Compound  Symmetry  Functional  Average distance between Ge and its 2 nearest neighbours [angstrom]  Average distance between Pb and its 2 nearest neighbours [angstrom]
Y4PbGe7  Cm  r²SCAN  2.717  2.728